{"compound": "Ti2B", "space_group": "Cmcm", "method": "r2SCAN meta-GGA", "net magnetisation per formula unit [μ_B]": 0.00}
{"compound": "AgTeO4", "space_group": "P2_1/c", "method": "r2SCAN meta-GGA", "net magnetisation per formula unit [μ_B]": 0.00}
{"compound": "CoPdGe2", "space_group": "Pmc2_1", "method": "r2SCAN meta-GGA", "net magnetisation per formula unit [μ_B]": 0.00}
{"compound": "ZrFe3Ge2", "space_group": "P6_3/mmc", "method": "r2SCAN meta-GGA", "net magnetisation per formula unit [μ_B]": 0.00}
{"compound": "CuNpS2", "space_group": "P2_1/c", "method": "r2SCAN meta-GGA", "net magnetisation per formula unit [μ_B]": 4.0}
{"compound": "Th6ZnGe2", "space_group": "I4/mcm", "method": "r2SCAN meta-GGA", "net magnetisation per formula unit [μ_B]": 0.00}
{"compound": "MnScInSe3", "space_group": "P2_1/m", "method": "r2SCAN+rVV10", "net magnetisation per formula unit [μ_B]": 0.00}
{"compound": "NaLa2Sc3", "space_group": "P-3m1", "method": "r2SCAN meta-GGA", "remark": "the magnetic order is undecided", "net magnetisation per formula unit [μ_B]": 0.34}
{"compound": "BeZnSi2P4", "space_group": "I-4", "method": "HSE06 hybrid DFT", "net magnetisation per formula unit [μ_B]": 0.00}
{"compound": "Sc2CoZn", "space_group": "Fm-3m", "method": "r2SCAN meta-GGA", "net magnetisation per formula unit [μ_B]": 0.54}
{"compound": "PdFe15", "space_group": "Pm-3m", "method": "OFR2", "net magnetisation per formula unit [μ_B]": 37.15}
{"compound": "UCoSn", "space_group": "P-62m", "method": "r2SCAN meta-GGA", "net magnetisation per formula unit [μ_B]": 2.14}